DFT results

- Al2InN3 (Cc), electrons in the conduction band: HSE06+SOC absolute Seebeck coefficient S(T = 300 K) at doping level N = 1e+18 cm⁻³ -320 μV K⁻¹, absolute Seebeck coefficient S(T = 300 K) at doping level N = 1e+19 cm⁻³ -141 μV K⁻¹, absolute Seebeck coefficient S(T = 300 K) at doping level N = 1e+20 cm⁻³ -38 μV K⁻¹
- Ruddlesden-Popper Zr2Ba3S7 (I4/mmm), free holes: r2SCAN+SOC (remark: The undoped crystal's own electrons and holes change the coefficient by 10 μV/K or more up to 10¹⁸ per cm³ at 600 K and up to 10¹⁹ at 900 K, and the second set's often at heavier doping and lower temperature too. Those values, of which some even have their sign reversed, hang on the gap, and on giving electrons and holes the same relaxation time. r2SCAN usually makes a gap too narrow. HSE06 gives these bands a gap of 1.24 eV) absolute Seebeck coefficient S(T = 300 K) at doping level N = 1e+18 cm⁻³ 564 μV K⁻¹, absolute Seebeck coefficient S(T = 300 K) at doping level N = 1e+19 cm⁻³ 368 μV K⁻¹, absolute Seebeck coefficient S(T = 300 K) at doping level N = 1e+20 cm⁻³ 185 μV K⁻¹, absolute Seebeck coefficient S(T = 300 K) at doping level N = 1e+21 cm⁻³ 95 μV K⁻¹
- Zn2Cd2Te3Se (C2), free holes: HSE06+SOC absolute Seebeck coefficient S(T = 300 K) at doping level N = 1e+18 cm⁻³ 430 μV K⁻¹, absolute Seebeck coefficient S(T = 300 K) at doping level N = 1e+19 cm⁻³ 248 μV K⁻¹, absolute Seebeck coefficient S(T = 300 K) at doping level N = 1e+20 cm⁻³ 109 μV K⁻¹, absolute Seebeck coefficient S(T = 300 K) at doping level N = 1e+21 cm⁻³ 32 μV K⁻¹
- YBi2InO6 (P21/c), holes: r2SCAN+SOC absolute Seebeck coefficient S(T = 300 K) at doping level N = 1e+18 cm⁻³ 734 μV K⁻¹, absolute Seebeck coefficient S(T = 300 K) at doping level N = 1e+19 cm⁻³ 536 μV K⁻¹, absolute Seebeck coefficient S(T = 300 K) at doping level N = 1e+20 cm⁻³ 340 μV K⁻¹, absolute Seebeck coefficient S(T = 300 K) at doping level N = 1e+21 cm⁻³ 157 μV K⁻¹
- Se2S (C2), electrons in the conduction band: r2SCAN+SOC absolute Seebeck coefficient S(T = 300 K) at doping level N = 1e+18 cm⁻³ -478 μV K⁻¹, absolute Seebeck coefficient S(T = 300 K) at doping level N = 1e+19 cm⁻³ -288 μV K⁻¹, absolute Seebeck coefficient S(T = 300 K) at doping level N = 1e+20 cm⁻³ -137 μV K⁻¹, absolute Seebeck coefficient S(T = 300 K) at doping level N = 1e+21 cm⁻³ -58 μV K⁻¹
- GaCuTeSe (R3m), electrons in the conduction band: r2SCAN+SOC (remark: The undoped crystal's own electrons and holes change the coefficient by 10 μV/K or more up to 10²¹ per cm³ at 300 K, up to 10²¹ at 600 K and up to 10²¹ at 900 K, and the second set's often at heavier doping and lower temperature too. Those values hang on the overlap, and on giving electrons and holes the same relaxation time. r2SCAN can close a real gap. HSE06 gives these bands no gap) absolute Seebeck coefficient S(T = 300 K) at doping level N = 1e+18 cm⁻³ -40 μV K⁻¹, absolute Seebeck coefficient S(T = 300 K) at doping level N = 1e+19 cm⁻³ -41 μV K⁻¹, absolute Seebeck coefficient S(T = 300 K) at doping level N = 1e+20 cm⁻³ -44 μV K⁻¹, absolute Seebeck coefficient S(T = 300 K) at doping level N = 1e+21 cm⁻³ -45 μV K⁻¹
- Sm2SCl4 (C2/c), free holes: r2SCAN+SOC absolute Seebeck coefficient S(T = 300 K) at doping level N = 1e+18 cm⁻³ 698 μV K⁻¹, absolute Seebeck coefficient S(T = 300 K) at doping level N = 1e+19 cm⁻³ 500 μV K⁻¹, absolute Seebeck coefficient S(T = 300 K) at doping level N = 1e+20 cm⁻³ 303 μV K⁻¹, absolute Seebeck coefficient S(T = 300 K) at doping level N = 1e+21 cm⁻³ 118 μV K⁻¹
- ZnCaSrP2 (Cmc21), free holes: HSE06+SOC absolute Seebeck coefficient S(T = 300 K) at doping level N = 1e+18 cm⁻³ 424 μV K⁻¹, absolute Seebeck coefficient S(T = 300 K) at doping level N = 1e+19 cm⁻³ 233 μV K⁻¹, absolute Seebeck coefficient S(T = 300 K) at doping level N = 1e+20 cm⁻³ 83 μV K⁻¹, absolute Seebeck coefficient S(T = 300 K) at doping level N = 1e+21 cm⁻³ 28 μV K⁻¹
- PdFeHf2Sb2 (I-42d), electrons in the conduction band: r2SCAN+SOC (remark: The undoped crystal's own electrons and holes change the coefficient by 10 μV/K or more up to 10¹⁹ per cm³ at 900 K, and the second set's often at heavier doping and lower temperature too. Those values hang on the gap, and on giving electrons and holes the same relaxation time. HSE06 gives these bands a gap of 1.20 eV) absolute Seebeck coefficient S(T = 300 K) at doping level N = 1e+18 cm⁻³ -552 μV K⁻¹, absolute Seebeck coefficient S(T = 300 K) at doping level N = 1e+19 cm⁻³ -356 μV K⁻¹, absolute Seebeck coefficient S(T = 300 K) at doping level N = 1e+20 cm⁻³ -174 μV K⁻¹, absolute Seebeck coefficient S(T = 300 K) at doping level N = 1e+21 cm⁻³ -65 μV K⁻¹
- SnZnLa2S5 (Cmc21), electrons in the conduction band: HSE06+SOC absolute Seebeck coefficient S(T = 300 K) at doping level N = 1e+18 cm⁻³ -488 μV K⁻¹, absolute Seebeck coefficient S(T = 300 K) at doping level N = 1e+19 cm⁻³ -292 μV K⁻¹, absolute Seebeck coefficient S(T = 300 K) at doping level N = 1e+20 cm⁻³ -117 μV K⁻¹, absolute Seebeck coefficient S(T = 300 K) at doping level N = 1e+21 cm⁻³ -19 μV K⁻¹
- Bi2TeS5 (Cmcm), electrons: HSE06+SOC absolute Seebeck coefficient S(T = 300 K) at doping level N = 1e+18 cm⁻³ -463 μV K⁻¹, absolute Seebeck coefficient S(T = 300 K) at doping level N = 1e+19 cm⁻³ -265 μV K⁻¹, absolute Seebeck coefficient S(T = 300 K) at doping level N = 1e+20 cm⁻³ -82 μV K⁻¹, absolute Seebeck coefficient S(T = 300 K) at doping level N = 1e+21 cm⁻³ -8 μV K⁻¹
- Bi2PrO4I (P4/mmm), electrons in the conduction band: r2SCAN+SOC absolute Seebeck coefficient S(T = 300 K) at doping level N = 1e+18 cm⁻³ -335 μV K⁻¹, absolute Seebeck coefficient S(T = 300 K) at doping level N = 1e+19 cm⁻³ -154 μV K⁻¹, absolute Seebeck coefficient S(T = 300 K) at doping level N = 1e+20 cm⁻³ -44 μV K⁻¹
- HoLiS2 (R-3m), free holes: r2SCAN+SOC absolute Seebeck coefficient S(T = 300 K) at doping level N = 1e+18 cm⁻³ 577 μV K⁻¹, absolute Seebeck coefficient S(T = 300 K) at doping level N = 1e+19 cm⁻³ 378 μV K⁻¹, absolute Seebeck coefficient S(T = 300 K) at doping level N = 1e+20 cm⁻³ 182 μV K⁻¹, absolute Seebeck coefficient S(T = 300 K) at doping level N = 1e+21 cm⁻³ 54 μV K⁻¹
- chalcopyrite cadmium germanium diarsenide, electrons in the conduction band: r2SCAN+SOC (remark: The undoped crystal's own electrons and holes change the coefficient by 10 μV/K or more up to 10¹⁸ per cm³ at 600 K and up to 10¹⁸ at 900 K, and the second set's often at heavier doping and lower temperature too. Those values hang on the gap, and on giving electrons and holes the same relaxation time. r2SCAN usually makes a gap too narrow. HSE06 gives these bands a gap of 0.52 eV) absolute Seebeck coefficient S(T = 300 K) at doping level N = 1e+18 cm⁻³ -84 μV K⁻¹, absolute Seebeck coefficient S(T = 300 K) at doping level N = 1e+19 cm⁻³ -33 μV K⁻¹
- AlK3O3 (C2/m), electrons in the conduction band: r2SCAN+SOC absolute Seebeck coefficient S(T = 300 K) at doping level N = 1e+18 cm⁻³ -394 μV K⁻¹, absolute Seebeck coefficient S(T = 300 K) at doping level N = 1e+19 cm⁻³ -204 μV K⁻¹, absolute Seebeck coefficient S(T = 300 K) at doping level N = 1e+20 cm⁻³ -64 μV K⁻¹
- calcium magnesium diphosphate (CaMgP2O7) (P-1), free holes: HSE06+SOC (remark: The holes are so heavy that they may hop rather than move in bands, which the calculation assumes) absolute Seebeck coefficient S(T = 300 K) at doping level N = 1e+18 cm⁻³ 752 μV K⁻¹, absolute Seebeck coefficient S(T = 300 K) at doping level N = 1e+19 cm⁻³ 554 μV K⁻¹, absolute Seebeck coefficient S(T = 300 K) at doping level N = 1e+20 cm⁻³ 355 μV K⁻¹, absolute Seebeck coefficient S(T = 300 K) at doping level N = 1e+21 cm⁻³ 154 μV K⁻¹